{"formula": "21R-silicon carbide", "sg": "R3m", "xc": "r2SCAN meta-GGA", "remark": "signs depend on the cell's orientation", "ionic Pockels tensor component r33^ion [pm/V]": 0.66, "ionic Pockels tensor component r13^ion [pm/V]": -0.25, "ionic Pockels tensor component r51^ion [pm/V]": -0.25, "ionic Pockels tensor component r22^ion [pm/V]": 0.05}
{"formula": "YHfSn", "sg": "P4/nmm", "xc": "r2SCAN meta-GGA", "NN Hf–Sn separation [Å]": 3.07, "NN Y–Sn separation [Å]": 3.14}
{"formula": "Y4Ru2In5", "sg": "P2/m", "xc": "r2SCAN meta-GGA", "V/N [Å³ per atom]": 24}
{"formula": "BaCo4Sb2O12", "sg": "I4/m", "xc": "r2SCAN+U shifted to the HSE06 gap", "n(E ⊥ c) at 589 nm": 2.18, "refractive index along the c axis at 589 nm": 2.29}